## AuTlCl4 in C2/m, on the lattice of AuTlBr4
HSE results
remark: doubtful
CBM effective mass: 1.29 mₑ

## Sr₅Co₂F₁₆ in Ccce, orthorhombic
r²SCAN+U shifted to the HSE06 gap results
photon energy at which the direct absorption coefficient reaches 1 μm⁻¹: 4.50 eV
computed absorption onset energy minus bandgap: 0.33 eV
photon energy at which the direct absorption coefficient reaches 10 μm⁻¹: 5.24 eV
α at 589 nm (direct transitions only): 0.00 per μm
theoretical maximum power conversion efficiency of a 0.5 μm thick solar cell from direct absorption: 0.0 %

## K₂BaMnV₂O₈ in P3̄m1, trigonal, -2% (112̄0) biaxial strain
GGA-PBEsol results
highest spin magnetic moment among all atomic sites: 3.873 Bohr magnetons
strain energy: 6.029 meV/atom
mean in-plane normal stress in the tension-positive convention: -3.196 GPa

## Th₂Hg₃Sn₃ in Pmmm, orthorhombic
r²SCAN results
shear modulus: 31 GPa
modulus of elasticity: 81 GPa

## HfSnO₄ in Cmmm, orthorhombic
r²SCAN results
E_g (r2SCAN, no SOC): 3.05 eV

## MgTiO₃ in P1̄, triclinic
r²SCAN results
absolute value of eQV_zz/h at the titanium nucleus: 19.7 MHz
position of the highest-frequency peak in the titanium NQR spectrum: 3.98 MHz

## LaTiO in P4/nmm, tetragonal
PBEsol+DMFT results
largest local d moment surviving at long times in the paramagnet: 0.441 Bohr magnetons
largest instantaneous d-shell moment m_inst: 1.608 Bohr magnetons
mass enhancement factor: 1.402

## K₄Cu₃O₆ in C2/m, monoclinic
r²SCAN results
enthalpy of formation: -1.21 eV atom⁻¹

## Au₃Bi₂Sb in Cmcm, orthorhombic, 121Sb Mössbauer spectrum
r²SCAN+rVV10 results
Sb Mössbauer isomer shift with respect to InSb: -2.29 mm/s
nuclear quadrupole coupling constant of antimony: 1.70 mm/s
Sb-site V_zz: -3.87 ×10²¹ V/m²
η of the EFG at Sb: 0.38

## TiCr₅ in Cmmm, orthorhombic
r²SCAN results
magnetic polarization J: 0.25 T
spin polarization of the density of states at the Fermi level: -75 %

## ordered In₀.₈₇₅Al₀.₁₂₅As in F4̄3m, cubic
r²SCAN+rVV10 and r²SCAN results
average longitudinal optical (LO) phonon energy: 30 meV

## amorphous (Li₂O)₀.₃(GeO₂)₀.₇
r²SCAN+rVV10 results
remark: a learned potential made the glass
specific mass: 3.74 g/cm^3

## Li2ZnCl4 in Pnma
r²SCAN shifted to the HSE06 gap results
photon energy at which the direct absorption coefficient reaches 1 μm⁻¹: 6.31 eV
computed absorption onset energy minus bandgap: 0.03 eV
photon energy at which the direct absorption coefficient reaches 10 μm⁻¹: 6.76 eV
α at 589 nm (direct transitions only): 0.00 per μm
theoretical maximum power conversion efficiency of a 0.5 μm thick solar cell from direct absorption: 0.0 %

## film of orthorhombic TlI(010) on hexagonal MoSe₂(0001)
r²SCAN+rVV10 results
W_sep: 0.314 J/m²
shortest nearest-neighbour distance across the interface: 3.51 Å
interface dipole potential step ΔV: -0.108 eV

## ZrPtNi₄ in F4̄3m, cubic, under 7.5 GPa pressure
HSE results
lowest optical phonon frequency at Γ (imaginary shown as negative): 136.3 cm^-1

## cubic double perovskite Ba₂BiSbO₆
r²SCAN results
Pugh's ratio B/G: 2.06
longitudinal sound velocity: 5.48 km/s
transverse wave speed c_T: 2.98 km/s
average sound velocity: 3.32 km/s
Debye characteristic temperature: 394 K
minimum lattice contribution to the thermal conductivity: 1.0 W/m·K

## 6H-CdI2 in P3m1
r²SCAN and r²SCAN+rVV10 results
static dielectric constant: 9.7
lab value: CdI2 (phase not stated): static permittivity 12.9 (in the basal plane, infrared reflectivity)

## Ta₅Nb₄Sn₂ in P1̄, triclinic
r²SCAN results
Sn 5p electron count per atom (filled states): 2.8
normalized first moment of the occupied Sn 5p projected density of states about E_F: -3.66 eV

## Sc4MgCuGa2 in R-3m
r²SCAN results
Mg-site V_zz: -0.55 ×10²¹ V/m²
η of the EFG at Mg: 0.00
absolute value of eQV_zz/h at the magnesium nucleus: 2.64 MHz
position of the highest-frequency peak in the magnesium NQR spectrum: 0.792 MHz
Cu-site V_zz: 1.97 ×10²¹ V/m²
η of the EFG at Cu: 0.00

## C₆H₁₇AsN₂O₅ in P1̄, triclinic
r²SCAN+rVV10 results
electron effective mass for density of states calculations: 0.87 mₑ
effective density of states in the conduction band at 300 K: 2e+19 cm^-3
gap to the next-higher conduction band: 0.78 eV
hole effective mass: 18 mₑ
density of states effective mass of holes: 14 mₑ
effective density of states at the valence band edge at 300 K: 1.3e+21 cm^-3

## AuAg₅ (101̄0) surface in P6̄2m, hexagonal, d_slab = 12.9 Å
r²SCAN results
specific surface energy: 1.03 J/m²

## Cu₂InGaO₄ in C2/m, monoclinic
r²SCAN-L results
computed smallest direct gap: 0.876 eV

## Pd₂InTe₃ in P3̄m1, trigonal
r²SCAN+rVV10 results
cell volume per atom: 24.5 Å³/atom

## K₃Ga₂V₃O₁₂ in C2/c, monoclinic
r²SCAN+U results
enthalpy of formation: -2.32 eV atom⁻¹